{"compound": "La2Hf2O7(110) with a Bi4Se3(0001) overlayer", "method": "r2SCAN+rVV10 with HSE06 band edges", "remark": "this method failed a lab check: a barrier's change between two metals on one substrate", "barrier height ΦBn [eV]": 3.56, "barrier height ΦBp [eV]": 2.34}